DFT results

LDA gives NiAs-type MoN a unit cell volume of 38.64 Å³ and a number of atoms in the cell of 4.
PBE predicts that Zr2CN (space group P4/mmm, tetragonal) has a volume of the unit cell of 50.56 Å³ and a number of formula units Z of 1.
r2SCAN+rVV10 gives Cs2KTl3Cl6 (space group C2/m, monoclinic) a cell volume V (24 atoms) of 805.2 Å³ and a volume per atom of 33.55 Å³.
HSE06 predicts that RbCaH3 (space group Pm-3m) has a conventional cell volume (5 atoms) of 92.98 Å³.
r²SCAN gives YPt5Al2 (space group I4/mmm, tetragonal) a cell volume of 252.6 Å³ and a number of formula units Z of 2.
r2SCAN-L gives Zr3W2 (space group I4/mmm) a volume of the conventional unit cell of 199.3 Å³, a number of formula units Z of 2 and a volume per atom of 19.93 Å³.
PBEsol gives 3R-LaCuO2 a unit cell volume (hexagonal axes) of 213.5 Å³ and a number of atoms in the cell of 12.
PBEsol gives orthorhombic LaYO3 (space group Pnma) a unit cell volume (Z = 4) of 298.8 Å³.
r2SCAN+rVV10 gives CsCeTeSe (space group P-3m1, trigonal) a cell volume (8 atoms) of 305.8 Å³.
r²SCAN gives CaMg3O4 (space group Cmmm, orthorhombic) a unit cell volume of 167.4 Å³ and a number of atoms in the cell of 16.
HSE06 gives Tl2GeS3 (space group P-1) a unit cell volume of 352.4 Å³ and a number of atoms in the cell of 12.
rMS-RPBEl gives Ba2SrCu6Al3 (space group C2/m, monoclinic) a cell volume (24 atoms) of 547.1 Å³.
PBEsol predicts that VPtNi (space group C2/c) has a cell volume V of 151.8 Å³ and a number of formula units Z of 4.
PBEsol predicts that Ba2BiVN4 (space group P4mm, tetragonal) has a unit-cell volume (8 atoms) of 140.9 Å³ and a volume per atom of 17.62 Å³.
r²SCAN gives In3Al2N4As (space group R3m, rhombohedral) a cell volume V (hexagonal axes, Z = 3) of 469.5 Å³ and a volume per atom of 15.65 Å³.
BEEF-vdW gives TiO2 (space group Fd-3m, cubic) a volume of the conventional unit cell of 597.6 Å³ and a number of formula units Z of 8.
r²SCAN predicts that NaAg2GaF6 (space group P21/c, monoclinic) has a unit cell volume (Z = 2) of 258.4 Å³.
r2SCAN+rVV10 predicts that La8AgSn2 (space group C2/m, monoclinic) has a unit-cell volume of 715.8 Å³ and a number of atoms in the cell of 22.
PBEsol gives cubic SrNbO3 a volume of the conventional unit cell (Z = 1) of 64.88 Å³.
LDA gives CrB-type VB (space group Cmcm) a cell volume V (Z = 4) of 69.19 Å³.
r²SCAN predicts that Tc3NiPd2 (space group P63/mmc, hexagonal) has a volume of the conventional unit cell of 330.5 Å³ and a number of atoms in the cell of 24.
HSE12s predicts that stannite-type Zn2CuGaS4 has a volume of the unit cell of 312.1 Å³ and a number of atoms in the cell of 16.
PBE gives Z phase (NbCrN) a unit cell volume (Z = 2) of 67.29 Å³.
HSE06 predicts that KHgF3 (space group Pm-3m) has a cell volume V (Z = 1) of 93.52 Å³ and a volume per atom of 18.70 Å³.